Crystal & Symmetry & Functional & Result \\
\hline
Sr4BiTaV6O22 & P1 & r2SCAN & shear modulus 35 GPa; Young's modulus 91 GPa \\
monoclinic ordered La$_{2}$BiTe$_{0.5}$Se$_{0.5}$ & P2/m & r2SCAN+rVV10 & shear modulus 32.1 GPa; Young's modulus 81.7 GPa; Poisson ratio 0.27; density 7.28 g/cm³; hydrostatic bulk modulus 59.3 GPa; universal anisotropy index 2.2 \\
hexagonal Nb$_{5}$Ga$_{4}$ & P6$_{3}$/mcm & r2SCAN & shear modulus 100 GPa; Young's modulus 252 GPa; Poisson ratio 0.26; density 8.28 g/cm³; hydrostatic bulk modulus 171 GPa; universal anisotropy index 0.05 \\
orthorhombic ordered Hf$_{0.5}$Zr$_{0.5}$Rh & Cmcm & r2SCAN & shear modulus 61.7 GPa; Young's modulus 166 GPa; Poisson ratio 0.35; density 11.1 g/cm³; hydrostatic bulk modulus 181 GPa; universal anisotropy index 0.56 \\
C10H18Cu2N4O10 & P-1 & r2SCAN+rVV10 & shear modulus 9.8 GPa; Young's modulus 26.2 GPa; Poisson ratio 0.33; density 2.05 g/cm³; hydrostatic bulk modulus 23.6 GPa; universal anisotropy index 6.0 \\
orthorhombic Sr$_{2}$YCu$_{2}$MnO$_{7}$ & Ima2 & r2SCAN+U & shear modulus 64.8 GPa; Young's modulus 166 GPa; Poisson ratio 0.28; density 5.51 g/cm³; hydrostatic bulk modulus 125 GPa; universal anisotropy index 0.25 \\
triclinic C$_{16}$H$_{14}$ClNO$_{3}$S & P1 & r2SCAN+rVV10 & shear modulus 4.6 GPa; Young's modulus 12.3 GPa; Poisson ratio 0.34; density 1.57 g/cm³; hydrostatic bulk modulus 11.9 GPa; universal anisotropy index 3.5 \\
NiCu4Al5 & C2/m & r2SCAN & shear modulus 78.2 GPa; Young's modulus 196 GPa; Poisson ratio 0.26; density 5.54 g/cm³; hydrostatic bulk modulus 133 GPa; universal anisotropy index 0.22 \\